First-principles data

[PBE0] baddeleyite-type HfO₂, complex formed by nitrogen substituting for oxygen and yttrium substituting for hafnium: metastable trap level Et − Ev (0/-1) = 2.43 eV, metastable trap level Et − Ev (-1/-2) = 2.39 eV